PbY<sub>8</sub>Ta<sub>3</sub>O<sub>21</sub> in C2, #5 was studied in r2SCANh, where its cell volume V equals 1764 Å³ and its number of formula units Z equals 4.

RbNaSe in P4/nmm was studied in r²SCAN, where its volume of the conventional unit cell (Z = 2) equals 185.7 Å³.

C<sub>22</sub>H<sub>15</sub>Br<sub>2</sub>O<sub>6</sub>P in P1, #1 was studied in SevenNet-0+D3(BJ) (machine-learned potential), where its cell volume V (46 atoms) equals 521.3 Å³ and its volume per atom equals 11.33 Å³.

Within r2SCAN+rVV10, NaLiGa2Si4O12 in C2 is found to have a unit cell volume of 408.4 Å³, a number of formula units Z of 2 and a volume per atom of 10.21 Å³.

Within GGA-PBEsol, IrAgCu<sub>2</sub> in P2/m, #10 is found to have a volume of the unit cell (4 atoms) of 54.08 Å³.

ordered AuCl<sub>0.5</sub>Br<sub>0.5</sub> in P3m1, #156 was studied in GGA-PBEsol, where its cell volume V (4 atoms) equals 99.49 Å³.

Mg5CdO6 in P-6m2 was studied in LDA+U, where its unit-cell volume equals 139.0 Å³, its number of formula units Z equals 1 and its volume per atom equals 11.58 Å³.

Within HSE06, LaIn3O6 in R-3 is found to have a volume of the conventional unit cell (hexagonal axes) of 462.0 Å³ and a number of formula units Z of 3.

BaPt<sub>5</sub>Si in P4/mmm, #123 was studied in GGA-PBEsol, where its volume of the conventional unit cell (7 atoms) equals 122.1 Å³.

Within r²SCAN, HfZrTiRh in Imm2, #44 is found to have a cell volume V of 147.1 Å³ and a number of atoms in the cell of 8.

Ti<sub>4</sub>IrCu<sub>3</sub> in P4/mmm, #123 was studied in MACE-MPA-0 (machine-learned potential), where its cell volume (Z = 1) equals 117.1 Å³.

orthorhombic GeS in Pnma was studied in rVV10, where its volume of the unit cell (Z = 4) equals 177.8 Å³.

CaNiC in P4<sub>2</sub>/mmc, #131 was studied in PET-OMat-S (machine-learned potential), where its unit cell volume equals 96.11 Å³ and its number of atoms in the cell equals 6.

Within BEEF-vdW, Li<sub>2</sub>MgHgN<sub>2</sub> in R3m, #160 is found to have a unit cell volume (hexagonal axes) of 220.4 Å³ and a number of formula units Z of 3.

Na<sub>2</sub>MgCl<sub>4</sub> in Cmmm, #65 was studied in r2SCAN+D3(BJ), where its unit cell volume (Z = 2) equals 325.9 Å³.

La<sub>3</sub>Ru<sub>3</sub>Al in Cmcm, #63 was studied in r²SCAN, where its unit cell volume (28 atoms) equals 629.2 Å³ and its volume per atom equals 22.47 Å³.